Simulation summary

monoclinic AgBSe2 (space group Cc, no. 9)
functional: r2SCAN+rVV10
magnetic moment per formula unit: 0.00 μB

tetragonal Ni2Pd2Co4Fe11Mn (space group I4mm, no. 107)
functional: r2SCAN meta-GGA
remark: another spin order may be lower
magnetic moment per formula unit: 45.16 μB

triclinic As2O2Se (space group P1, no. 1)
functional: r2SCAN+rVV10
magnetic moment per formula unit: 0.00 μB

cubic MnNiLa2O6 (space group Fm-3m, no. 225)
functional: r2SCAN meta-GGA
magnetic moment per formula unit: 5.0 μB

tetragonal CdHg2MgSe4 (space group I-42m, no. 121)
functional: r2SCAN+rVV10
magnetic moment per formula unit: 0.00 μB

monoclinic VCu2I5 (space group Cm, no. 8)
functional: revTPSS
remark: the magnetic order is undecided
magnetic moment per formula unit: 2.07 μB

Bi4Au2O9 (space group P-421c)
functional: HSE06 hybrid DFT
magnetic moment per formula unit: 0.00 μB

hexagonal ZnTi3C2 (space group P63/mmc, no. 194)
functional: DFT (PBEsol)
magnetic moment per formula unit: 0.00 μB

monoclinic Si5As2 (space group C2/m, no. 12)
functional: r2SCAN meta-GGA
magnetic moment per formula unit: 0.00 μB

orthorhombic FeNa2N2 (space group Ibam, no. 72)
functional: r2SCAN meta-GGA
magnetic moment per formula unit: 0.00 μB

cubic Pt3Co (space group Pm-3m, no. 221)
functional: r2SCANh
magnetic moment per formula unit: 3.29 μB

orthorhombic MgBaF4 (space group Cmcm, no. 63)
functional: r2SCAN meta-GGA
magnetic moment per formula unit: 0.00 μB

monoclinic GdCu11P4O16 (space group Pm, no. 6)
functional: r2SCAN meta-GGA
remark: the magnetic order is undecided
magnetic moment per formula unit: 9.00 μB

Y3Sc2Ge3 (space group P63/mcm)
functional: revTPSS
magnetic moment per formula unit: 0.00 μB

MoCo7 (space group P-6m2)
functional: MS-B86bl
remark: doubtful; another spin order may be lower
magnetic moment per formula unit: 7.71 μB

orthorhombic ZnK2Te2 (space group Ibam, no. 72)
functional: r2SCAN+rVV10
magnetic moment per formula unit: 0.00 μB

hexagonal CoTiGe (space group P-62m, no. 189)
functional: DFT (PBEsol)
magnetic moment per formula unit: 0.14 μB

tetragonal RuNa4O4 (space group I4/m, no. 87)
functional: revPBE
remark: other calculations of this phase find no net moment
magnetic moment per formula unit: 2.00 μB

orthorhombic RuSi2 (space group Cmce, no. 64)
functional: r2SCAN+rVV10
magnetic moment per formula unit: 0.00 μB

orthorhombic CoTeO3 (space group Pnma, no. 62)
functional: DFT (PBEsol)
remark: not the ground state
magnetic moment per formula unit: 2.99 μB

orthorhombic V2Mg3O8 (space group Cmce, no. 64)
functional: r2SCAN+U+rVV10
magnetic moment per formula unit: 0.00 μB

monoclinic Ta2Ti2C3 (space group C2/m, no. 12)
functional: r2SCAN meta-GGA
magnetic moment per formula unit: 0.00 μB

trigonal FeAcSbO6 (space group P-31c, no. 163)
functional: r2SCAN+U
magnetic moment per formula unit: 4.00 μB

rhombohedral Pt2VN (space group R3m, no. 160)
functional: r2SCAN meta-GGA
remark: the magnetic order is undecided
magnetic moment per formula unit: 0.19 μB